DFT results

formula, symmetry, theory, "E_inv (r2SCAN, negative for inverted bands) [eV]"
SrBiS2F, P4/nmm, r2SCAN with spin-orbit coupling, 3.71